Simulation summary

According to PBEsol, Sc2CuAl3 (R-3m) has a logarithmic mean energy of the phonons that couple of 22.2 meV and a product of λ and the phonons' mean square energy of 194 meV². According to PBEsol, Ti2TaAu (P4/mmm) has a logarithmic mean energy of the phonons that couple of 13.5 meV, a London penetration depth without defects of 47 nm, a coherence length without defects of 233 nm, a spread of the superconducting gap over the Fermi surface of 58 % and a product of λ and the phonons' mean square energy of 187 meV². At the PBEsol level, CaRhH3 (Pm-3m) shows a logarithmic mean energy of the phonons that couple of 68.3 meV and a product of λ and the phonons' mean square energy of 1732 meV². At the PBEsol level, Th2C2N (C2/m) shows a logarithmic mean energy of the phonons that couple of 25.4 meV, a London penetration depth without defects of 47 nm, a coherence length without defects of 847 nm and a product of λ and the phonons' mean square energy of 787 meV². According to PBEsol, Li2AgSi (F-43m) has a logarithmic mean energy of the phonons that couple of 20.7 meV and a product of λ and the phonons' mean square energy of 276 meV². At the PBEsol level, KSn2Sb2 (R-3m) shows a logarithmic mean energy of the phonons that couple of 4.8 meV, a London penetration depth without defects of 103 nm, a coherence length without defects of 109 nm, a spread of the superconducting gap over the Fermi surface of 31 % and a product of λ and the phonons' mean square energy of 60 meV².